First-principles data

Task: estimate the r2SCAN result for tetragonal PdPtSb (P4/nmm, no. 129).
Answer: field gradient Vzz (Pd) -3.52 ×10²¹ V/m², field gradient's asymmetry (Pd) 0.00, quadrupole coupling size (Pd) 56.2 MHz, highest NQR line (Pd) 16.8 MHz, field gradient Vzz (Sb) -11.7 ×10²¹ V/m² and field gradient's asymmetry (Sb) 0.00

Task: estimate the r2SCAN result for Sr on Al's site in amorphous Al2O3 (mean over sites, Fermi level at the valence band's top, against fcc Sr and fcc Al) (remark: the same calculation in HSE06 failed its lab check; a learned potential made the glass).
Answer: formation energy (charge 0) 3.90 eV and formation energy (charge -1) 4.25 eV

Task: estimate the r2SCAN result for orthorhombic YRhWO6 (Pna21, no. 33).
Answer: energy of formation -2.43 eV per atom

Task: estimate the r²SCAN+rVV10 result for orthorhombic Sr2PuS4 (Pbam, no. 55).
Answer: effective density of valence states at 300 K 5.4e+19 per cm³, distance to the next valence band of its spin 0.07 eV and distance to the valence top of the other spin 0.60 eV

Task: estimate the PBEsol result for monoclinic SnSi2Ge3 (Cm, no. 8) (+2% biaxial strain in the (001) plane, other dimensions held).
Answer: energy relative to the unstrained cell 9.432 meV/atom and mean in-plane stress, positive in tension 3.078 GPa

Q: What does r2SCAN give for InAl2Sb3 (Imm2)?
A: The lattice constant a is 4.453 Å, the lattice constant b is 13.36 Å, the lattice constant c is 6.307 Å, the density is 4.727 g/cm³ and the mean distance to the nearest neighbour is 2.697 Å.

Task: estimate the r²SCAN+rVV10 result for the (001) facet of tetragonal PrTeCl (P4/nmm, no. 129) (Te-terminated, with Pr beneath, from the bulk band edges) (remark: 4f levels left out).
Answer: surface electron affinity 5.12 eV

Q: What does HSE06 give for Cd5S4Se (R3m)?
A: The lowest optical phonon at the zone centre (negative if imaginary) is 28.35 cm⁻¹.

Task: estimate the r2SCAN result for triclinic K2Mg(SO4)2·2H2O (P-1, no. 2).
Answer: electrons per atom (filled shells, K 3p) 6.0, band centre from the valence band top (filled shells, K 3p) -10.90 eV, electrons per atom (filled shells, H 1s) 0.4, band centre from the valence band top (filled shells, H 1s) -7.38 eV, electrons per atom (filled shells, S 3p) 1.2 and band centre from the valence band top (filled shells, S 3p) -5.82 eV

Q: What does r2SCAN give for tetragonal ScCrRu4Ga2 (P4/mmm, no. 123)?
A: The plasma frequency is 3.36 eV, the rms Fermi velocity is 3.00 ×10⁵ m/s, the resistivity times mean free path is 15.0 ×10⁻¹⁶ Ω m², the lowest plasma frequency is 2.66 eV, the highest plasma frequency is 3.67 eV and the resistivity times mean free path along best axis is 12.9 ×10⁻¹⁶ Ω m².

Q: What does r2SCAN give for orthorhombic Zr3Ni5 (Cmcm, no. 63)?
A: The interband ε2 (3 eV) is 16 and the interband ε2 (5 eV) is 8.4.

Task: estimate the r2SCAN result for orthorhombic Ca3Ni2Zn3 (Pnma, no. 62).
Answer: resistivity times mean free path along worst axis 41.2 ×10⁻¹⁶ Ω m²

Task: estimate the r²SCAN+rVV10 shifted to the HSE06 gap result for monoclinic K2ReI6 (P21/c, no. 14).
Answer: calculated onset above band gap 0.13 eV, onset of direct absorption at 10 per μm 2.59 eV, direct absorption at 589 nm 0.00 per μm and efficiency of an ideal solar cell 0.5 μm thick by direct absorption 13.6 %

Task: estimate the r²SCAN+rVV10 result for monoclinic La4As2PTe (P2/m, no. 10).
Answer: elastic constant (C11) 124 GPa, elastic constant (C12) 37.2 GPa, elastic constant (C13) 52.6 GPa, elastic constant (C22) 124 GPa, elastic constant (C23) 52.0 GPa and elastic constant (C33) 109 GPa

Q: What does r2SCAN give for pyrite-type RhSe2?
A: The electrons per atom (filled shells, Rh 4d) is 8.1, the band centre from the Fermi level (filled shells, Rh 4d) is -3.33 eV, the electrons per atom (filled shells, Se 4p) is 4.1 and the band centre from the Fermi level (filled shells, Se 4p) is -4.92 eV.

Task: estimate the r²SCAN+rVV10 result for 69.3TiO2-24.2Nb2O5-6.5La2O3 glass (mol%) (remark: a learned potential made the glass).
Answer: Cahill-Pohl minimum thermal conductivity at 300 K 0.99 W/(m K), Cahill-Pohl minimum thermal conductivity at high temperature 1.1 W/(m K), longitudinal speed of sound 5.37 km/s and transverse speed of sound 2.85 km/s

Q: What does r2SCAN give for cubic Ti6IrIn (Pm-3, no. 200) (remark: metallic, and in good metals electrons carry most of the heat)?
A: The bulk over shear modulus is 3.98, the longitudinal sound speed is 4.98 km/s, the transverse sound speed is 2.16 km/s, the mean sound speed is 2.44 km/s, the Debye temperature is 284 K and the minimum lattice thermal conductivity is 0.79 W/(m K).

Q: What does HSE06 give for a random alloy of Si2.611Te0.389N4 (P63/m) (remark: The cell didn't keep the structure that is given, since its atoms moved up to 1.3 Å from their sites, so its values are those of a distorted form)?
A: The calculated band gap with spin-orbit coupling is 2.19 eV.

Q: What does r2SCAN give for tetragonal Co3Zn (P4/mmm, no. 123)?
A: The magnetisation is 1.33 T and the spin polarisation at Fermi level is -51 %.

Task: estimate the r2SCAN result for rhombohedral Li4MgRh3O8 (R-3m, no. 166).
Answer: states at the Fermi level 0.070 per eV per atom

Q: What does r2SCAN give for orthorhombic Mg6CuAu5 (Cmmm, no. 65)?
A: The volume is 17.1 Å³ per atom.

Task: estimate the mBEEF result for Co5Cu (P-6m2).
Answer: net moment 1.45 μB per atom

Q: What does r2SCAN give for Ti2Co2Ir2BeZn (R-3m)?
A: The volume is 12.6 Å³ per atom.

Q: What does r²SCAN+rVV10 give for (O2)PbF5 (P-1)?
A: The net moment is 0.12 μB per atom.

Task: estimate the PBEsol+DMFT result for tetragonal Mn5NiS8 (I-4m2, no. 119).
Answer: largest lasting moment of a d shell in the paramagnet 3.650 μB and largest instantaneous moment of a d shell 3.815 μB

Q: What does r2SCAN give for orthorhombic ordered K0.25Na0.75F (Cmmm, no. 65)?
A: The energy above hull is 47 meV/atom, the cohesive energy is 3.85 eV/atom and the density is 2.76 g/cm³.

Task: estimate the r2SCAN result for Zr2Co3Ge2 (R3m).
Answer: net moment 0.00 μB per atom

Task: estimate the r²SCAN with HSE06 band edges result for O on S's site in BiAl2S4 (P4/nnc) (in the growth that favours it most) (remark: further charges may be stable).
Answer: formation energy with Fermi level at valence band top (charge 0) 1.12 eV

Task: estimate the r2SCAN result for monoclinic V2RuPt (C2/m, no. 12).
Answer: field gradient Vzz (V) -3.31 ×10²¹ V/m², field gradient's asymmetry (V) 0.26, quadrupole coupling size (V) 4.16 MHz, highest NQR line (V) 0.884 MHz and field gradient Vzz (Ru) -2.16 ×10²¹ V/m²

Task: estimate the r²SCAN+rVV10 result for a neutral copper-site vacancy in chalcopyrite CuAlTe2 (Cu-rich).
Answer: unrelaxed formation energy 0.34 eV

Q: What does HSE06 + SOC give for electron carriers in monoclinic In2HfS3 (P21/m, no. 11)?
A: The highest power factor over relaxation time (300 K) is 7.4 ×10¹⁰ W/(m K² s), the highest power factor over relaxation time (600 K) is 22 ×10¹⁰ W/(m K² s) and the highest power factor over relaxation time (900 K) is 39 ×10¹⁰ W/(m K² s).

Task: estimate the r²SCAN+U+rVV10 result for rhombohedral Rb2KCrI6 (R-3, no. 148).
Answer: electrons per atom (filled shells, Rb 4p) 6.0, band centre from the valence band top (filled shells, Rb 4p) -10.00 eV, electrons per atom (filled shells, K 3p) 6.0, band centre from the valence band top (filled shells, K 3p) -13.00 eV, electrons per atom (filled shells, Cr 3d) 4.6 and band centre from the valence band top (filled shells, Cr 3d) -2.20 eV